Crystal & Symmetry & Theory & Result \\
\hline
wurtzite copper(I) iodide & P6$_{3}$mc, No. 186 & PBEsol & unit cell volume (Z = 2) 106.6 Å³ \\
zinc diarsenide & I4$_{1}$22, No. 98 & SCAN+rVV10 & unit cell volume 251.4 Å³; number of atoms in the cell 12 \\